Simulation summary

| Compound | Space group | Theory | Volume [Å³ per atom] |
|---|---|---|---|
| AlHg<sub>2</sub>Mg<sub>2</sub> | P3 | DFT-PBEsol | 19.9 |
| Al<sub>2</sub>CuRh | P3m1 | DFT-PBEsol | 13.9 |